r²SCAN+rVV10 gives B2 thulium antimonide (TmSb) (remark: 4f levels left out) an energy above the hull (EAH) of 444 meV/atom, a N(E_F) of 0.45 per eV per atom, a bare linear specific-heat coefficient γ_b of 2.14 mJ/(mol K²), a theoretical density of 9.33 g/cm^3 and an energy of formation including the spin-orbit interaction of -0.885 eV/atom.
r²SCAN predicts that CuSnO₅As (C2/c) has an energy above the hull (EAH) of 92 meV/atom, an energy of cohesion of 4.32 eV/atom, a N(E_F) of 0.11 per eV per atom, a bare linear specific-heat coefficient γ_b of 2.00 mJ/(mol K²), a theoretical density of 5.30 g/cm^3 and an energy of formation including the spin-orbit interaction of -1.290 eV/atom.